* SnZnMgO$_{4}$ (Imma): HSE calculated direct band gap 3.98 eV, crystallographic density D$_{x}$ 5.63 g/cm³, E$_{compound}$ − E$_{competing}$ phases -10 meV/atom